First-principles data

With r2SCAN, we obtain for CuGaSeS in P4/mmm a volume of the unit cell of 68.10 Å³ and a number of atoms in the cell of 4.
Calculations on hexagonal GaN with GFN1-xTB (tight binding) yield a volume of the unit cell (4 atoms) of 51.84 Å³ and a volume per atom of 12.96 Å³.
Calculations on Cu3PS4 in P-43m with vdW-DF3-opt1 yield a volume of the unit cell of 135.9 Å³ and a number of atoms in the cell of 8.
Calculations on As4Ni2Rh2Ti3 in Pm with r2SCAN yield a volume of the unit cell of 168.0 Å³ and a number of formula units Z of 1.
Calculations on GeSbSe3 in P-31m with HSE06+D3 yield a volume of the unit cell of 253.7 Å³ and a number of atoms in the cell of 10.
With r2SCAN, we obtain for Bi2Mg2Sr in P-3m1 a volume of the unit cell (5 atoms) of 160.5 Å³ and a volume per atom of 32.09 Å³.
Calculations on Co4Ge3Hf6Si3 in Amm2 with r2SCAN yield a volume of the unit cell (32 atoms) of 491.7 Å³.
With r2SCAN+rVV10, we obtain for Ba2YS3 in C2/m a volume of the unit cell of 664.8 Å³ and a number of formula units Z of 4.
Calculations on triclinic CuWO4 in P-1 with MACE-MPA-0 (machine-learned potential) yield a volume of the unit cell of 142.7 Å³ and a number of atoms in the cell of 12.
Calculations on Co4Ga3Ge in R3 with MACE-MPA-0 (machine-learned potential) yield a volume of the unit cell (hexagonal axes) of 299.4 Å³, a number of atoms in the cell of 24 and a volume per atom of 12.48 Å³.
Calculations on zinc-blende CdS with AFQMC yield a volume of the unit cell (8 atoms) of 199.5 Å³.
Calculations on C22H14N2 in P2_1/c with r2SCAN+D3(BJ)-ATM yield a volume of the unit cell (76 atoms) of 696.2 Å³.
With PET-MAD-S 1.6 (machine-learned potential), we obtain for cubic AlKO2 a volume of the unit cell (Z = 8) of 508.4 Å³ and a volume per atom of 15.89 Å³.
With rigid-ion Morse (force field), we obtain for Fe2MgO4 in I4_1/amd (remark: doubtful) a volume of the unit cell (28 atoms) of 289.4 Å³ and a volume per atom of 10.34 Å³.
Calculations on Al2Nb4MoW5 in Cm with PET-MAD-S 1.6 (machine-learned potential) yield a volume of the unit cell of 391.1 Å³, a number of formula units Z of 2 and a volume per atom of 16.30 Å³.
Calculations on Cs2SiTe3 in C2/m with r2SCAN yield a volume of the unit cell (Z = 4) of 1155 Å³ and a volume per atom of 48.13 Å³.